Simulation summary

LDA predicts that AlGa3AsSb3 (space group Pmm2) has a volume of the unit cell (8 atoms) of 210.6 Å³. r2SCAN predicts that Cr1 In4 (space group Im-3m) has a volume of the unit cell (10 atoms) of 252.5 Å³. TM gives Hf3Pt (space group Pm-3n) a volume of the unit cell (8 atoms) of 152.6 Å³. PBEsol predicts that Ca1 O3 Zr1 (space group I4/mcm) has a volume of the unit cell of 259.1 Å³ and a number of atoms in the cell of 20. r2SCAN gives Al1 Sb1 (space group P6_3/mmc) a volume of the unit cell (Z = 2) of 93.44 Å³ and a volume per atom of 23.36 Å³. PBEsol gives Cu2 Fe1 Sc8 (space group C2/m) a volume of the unit cell of 421.9 Å³ and a number of formula units Z of 2. LAK gives Al1 Li1 Mg4 P4 (space group C2/m) a volume of the unit cell (40 atoms) of 734.4 Å³. r2SCAN predicts that Hf1 Zr2 (space group C2/m) has a volume of the unit cell of 277.7 Å³ and a number of atoms in the cell of 12.